Simulation summary

Nb2Pd3Ag (space group P4mm, #99) by rMS-RPBEl -> volume of the unit cell 96.82 Å³, number of formula units Z 1, volume per atom 16.14 Å³
HfO2 (space group Pca21) by MACE-MPA-0+D3(BJ) (machine-learned potential) -> volume of the unit cell 132.8 Å³, number of atoms in the cell 12
La3TlO (space group Pm-3m, #221) by r²SCAN+rVV10 -> volume of the unit cell 129.2 Å³, number of atoms in the cell 5
Ta2W2Mo (space group I4mm, #107) by HSE06 -> volume of the unit cell 164.9 Å³, number of atoms in the cell 10
PtTe2 (space group Pnnm, #58) by HISS -> volume of the unit cell 152.3 Å³, number of formula units Z 2
Hf3C2 (space group P63/mmc, #194) by PBEsol -> volume of the unit cell 149.4 Å³, number of formula units Z 2
Nb2CN (space group I41/amd, #141) by HSE06 -> volume of the unit cell (Z = 4) 172.9 Å³, volume per atom 10.81 Å³
Bi8GaB23S48 (space group P1, #1) by r2SCAN -> volume of the unit cell 1989 Å³, number of atoms in the cell 80, volume per atom 24.86 Å³
Ba2GaBiP (space group P21/m) by r²SCAN+rVV10 -> volume of the unit cell (10 atoms) 346.0 Å³
BaHg2Bi2 (space group P4/nmm, #129) by r2SCAN -> volume of the unit cell 335.3 Å³, number of formula units Z 2
LiI (space group Fm-3m) by PBEsol -> volume of the unit cell 205.7 Å³, number of atoms in the cell 8
NaTlBr3 (space group C2/c, #15) by r²SCAN+rVV10 -> volume of the unit cell 1262 Å³, number of atoms in the cell 40